ZnCu5Pt2 (Pbam) by r2SCAN → average partial charge on platinum by Bader partitioning -0.75 e, average partial charge on copper by Bader partitioning 0.20 e, average partial charge on zinc by Bader partitioning 0.51 e
In4CuNi (I4/mcm) by r2SCAN → average partial charge on nickel by Bader partitioning -0.50 e, average partial charge on copper by Bader partitioning -0.24 e, average partial charge on indium by Bader partitioning 0.18 e